* orthorhombic ordered InAs<sub>0.75</sub>P<sub>0.25</sub> (Pmm2): r2SCAN+rVV10 bulk over shear modulus 2.10, longitudinal sound speed 4.35 km/s, transverse sound speed 2.35 km/s, mean sound speed 2.62 km/s, Debye temperature 259 K, minimum lattice thermal conductivity 0.55 W/(m K)
* PrRh3C (Pm-3m): r²SCAN phonon energy below which half of the resistivity at 77 K lies 13 meV
* monoclinic Zr<sub>8</sub>C<sub>3</sub>N<sub>4</sub> (C2/m): r²SCAN elastic constant (C46) 0.7 GPa
* tetragonal AlAgSe<sub>2</sub> (P-4m2): r2SCAN+rVV10 electron mass (in the ab plane) 0.15 m_e, electron mass (along c) 0.21 m_e
* CaRhIn2 (Cmcm): r²SCAN wavelength (dip in reflectance) 440 nm, reflectance (dip in reflectance) 45 %
* tetragonal CoSrB (P4/nmm): r2SCAN+rVV10 resistivity times mean free path along worst axis 73.9 ×10⁻¹⁶ Ω m²
* orthorhombic MoNiO<sub>3</sub> (Cmcm): r2SCAN+U largest atomic moment 1.67 μB, magnetisation 0.00 T, lead of parallel spins over the best other order -103 meV per magnetic atom
* rhombohedral K<sub>2</sub>ZrN<sub>6</sub>H<sub>12</sub> (R-3c): r²SCAN electron Frohlich coupling 5.36, electron polaron binding 212 meV, hole Frohlich coupling 7.14, mean longitudinal polar phonon 36 meV
* trigonal SnVS<sub>2</sub>Te<sub>2</sub> (P3m1): r2SCAN+D3(BJ) formation energy -0.5 eV per atom
* Sc6Ag5In (Cmmm): r²SCAN (remark: metallic, and in good metals electrons carry most of the heat) bulk over shear modulus 2.38, longitudinal sound speed 4.62 km/s, transverse sound speed 2.40 km/s, mean sound speed 2.69 km/s, Debye temperature 293 K, minimum lattice thermal conductivity 0.70 W/(m K)
* film of NdZn (110) (Pm-3m) on InAs (110) (F-43m): r2SCAN+rVV10 shortest distance across 2.73 Å, interface dipole -0.84 eV
* Mn5Cr4O12 (P-1): r2SCAN+U mean Bader charge (Mn) 1.63 e, mean Bader charge (Cr) 1.86 e, mean Bader charge (O) -1.30 e
* PbSi5C2 (Amm2): HSE volume 16 Å³ per atom
* HfSnO4 (Cmmm), at 300 K: r²SCAN lattice thermal conductivity within one 100 nm grain (a) 14 W/(m K), lattice thermal conductivity within one 100 nm grain (b) 13 W/(m K), lattice thermal conductivity within one 100 nm grain (c) 26 W/(m K)
* rhombohedral YLiOSe (R3m): r²SCAN (remark: doubtful) hole mass (harmonic mean over directions) 0.559 m_e
* NdIr2Si2 (P4/nmm): r²SCAN absorption of a small sphere in water (400 to 700 nm) 17 μm²/μm³, absorption of a small sphere in water (700 to 1350 nm) 6.1 μm²/μm³